DFT results

Ag2CdGeTe4 (I-42m, #121); r2SCAN; volume per atom 32.2 Å³/atom
PdAu2Se (Cmcm); r2SCAN; volume per atom 18.5 Å³/atom